Calculated properties

## Ti3V3Pd2 in Pmm2, No. 25
r²SCAN results
heat of formation: -0.26 eV atom⁻¹

## CsRb2MoF6 in P2_1/c, No. 14
r2SCAN+U results
heat of formation: -2.97 eV atom⁻¹